DFT results

RPA@r2SCAN gives boron monoselenide (BSe) in P-3m1, trigonal an energy relative to the R-3m phase of 6.02 meV/atom.